First-principles data

We ran r2SCAN meta-GGA on PdLiF3 (Immm) and found that its nearest neighbours (Li–F) is 1.93 Å and its nearest neighbours (Pd–F) is 1.94 Å.

We ran DFT-LDA on the (001) surface of SrPtIn (P213) (10.5 Å film) (remark: doubtful: it includes the strain energy of another functional's geometry) and found that its surface energy is 0.9 J/m².